## CsClF<sub>4</sub> in C2/m, monoclinic
HSE06 results
theoretical band gap: 5.98 eV

## CaHg<sub>2</sub>TiF<sub>6</sub> in Fm-3m, cubic
r2SCAN+rVV10 results
volume: 15.8 Å³ per atom

## α-Sn, pressure: 2 GPa
r2SCAN results
density of states within about 0.2 eV of the Fermi level: 0.019 states/eV per atom

## Gd<sub>6</sub>PtAg<sub>2</sub> in P-62m, hexagonal
r2SCAN results
bulk modulus: 55 GPa

## zinc-blende GaP in F-43m
PBE0@PBE results
theoretical band gap: 2.90 eV
expt.: band gap 2.3 eV (zincblende, 300 K)

## Rb<sub>2</sub>AlF<sub>5</sub> in P4/mmm, tetragonal
HSE06 results
theoretical band gap: 8.33 eV

## Li<sub>3</sub>As in Fm-3m, cubic
HSE06@PBE results
theoretical band gap: 1.77 eV

## SnSb (100) surface in P4/mmm, tetragonal, 9.3 Å slab
PW91 results
remark: doubtful
density of states within about 0.2 eV of the Fermi level: 0.453 states/eV per atom

## SnSSe in P2<sub>1</sub>/m, monoclinic, sheet, 1L nanosheet
PET-OMAD-S+D3(BJ) (machine-learned potential) results
cleavage energy: 0.52 J/m²

## Pb2(BO3)I in P321
r2SCAN+rVV10 results
energy of formation: -1.72 eV per atom

## C15b YbCu<sub>4</sub>In
PBE results
energy of formation: -0.22 eV per atom

## NaCl-type HfC, +1.5% [001]/[110] shear strain
PBE results
lowest optical phonon at the zone centre (negative if imaginary): 418.5 cm⁻¹

## RbBiS<sub>2</sub> in R-3m, rhombohedral
PBE results
theoretical smallest direct gap: 1.775 eV

## Ni<sub>7</sub>Cu in P4/mmm, tetragonal
r2SCAN results
largest atomic moment: 0.87 μB
magnetisation: 0.65 T
size of the spin polarisation at Fermi level: 69 %
lead of parallel spins over the best other order: 100 meV per magnetic atom

## YNbO<sub>4</sub> in P2/c, monoclinic, gap: HSE06, wavelength: 589, thickness: 500
r2SCAN results
theoretical Kane energy of the transition across the least direct gap: 0.04 eV

## B<sub>2</sub>NP in P-4m2, tetragonal, -0.5% biaxial strain parallel to (001)
PBEsol results
bulk modulus: 243 GPa

## AcPdGe<sub>2</sub>Si in I4mm, tetragonal
PBEsol results
density: 8.46 g/cm³
states at Fermi level: 0.24 per eV per atom

## InAl2P3 in P3m1
PET-OMat-S (machine-learned potential) results
mean lattice thermal conductivity at 300 K: 31.08 W/(m K)
lattice thermal conductivity across the c axis at 300 K: 37.69 W/(m K)
lattice thermal conductivity along the c axis at 300 K: 17.86 W/(m K)
mean lattice thermal conductivity at 300 K with a single isotope of each element: 31.15 W/(m K)

## LaFePO in P4/nmm
r2SCAN results
largest atomic moment: 2.64 μB
magnetisation: 0.00 T
lead of parallel spins over the best other order: -333 meV per magnetic atom

## fluorite-type PtGa<sub>2</sub>, at the lattice parameters of AuGa<sub>2</sub>
PBEsol results
density of states within about 0.2 eV of the Fermi level: 0.455 states/eV per atom
mean Fermi velocity: 9.049 10⁵ m/s
shear modulus (Hill average): 23.66 GPa
Young's modulus (Hill average): 64.56 GPa
elastic constant C11: 102.8 GPa
elastic constant C12: 67.51 GPa

## KBa2Si2Cl in Cmmm
PET-MAD, harmonic (on a structure that the potential relaxed and DFT didn't) results
lowest optical phonon at Γ (negative if imaginary) by a learned potential: 28 cm⁻¹
highest phonon at Γ without the LO shift by a learned potential: 306 cm⁻¹
lowest phonon among the waves that double the cell (negative if imaginary) by a learned potential: -14 cm⁻¹
most imaginary phonon (negative, or 0 if there is none) by a learned potential: -14 cm⁻¹
top of the phonon spectrum by a learned potential: 315 cm⁻¹

## YNiP in I41md
r2SCAN, from the optical spectrum results
plasma energy of the free electrons: 3.62 eV

## HgGeNP in P-6m2, hexagonal
rev-vdW-DF2 results
density: 6.874 g/cm³
mean distance to the nearest neighbour: 2.332 Å
lattice constant a: 4.039 Å
lattice constant c: 5.441 Å
mean distance from the Ge site to its 3 nearest neighbours: 2.332 Å

## LiMgZr<sub>2</sub> in R-3, rhombohedral
r2SCAN+rVV10 results
energy of formation: 0.17 eV per atom